{"formula": "cobalt triantimonide skutterudite", "experiment": "shear modulus = 60 GPa (skutterudite, 298 K, 99% dense), Young's modulus = 136 GPa (skutterudite, 298 K, 99% dense), Poisson's ratio = 0.23 (skutterudite, 298 K, 99% dense)", "xc": "AM05", "shear modulus (isotropic average) [GPa]": 63.6, "isotropic modulus of elasticity E [GPa]": 156, "Poisson's ratio of a randomly oriented polycrystal": 0.230, "elastic stiffness coefficient c11 [GPa]": 205, "elastic stiffness coefficient c12 [GPa]": 42.3, "elastic stiffness coefficient c13 [GPa]": 42.3}